tetragonal AlScN2 (P4/mmm, tetragonal), at a pressure of 6 GPa by DFT-HSE06 => V/N 9.7 Å^3/atom
CsAgCdF6 (Imma) by DFT-r2SCAN => V/N 17.6 Å^3/atom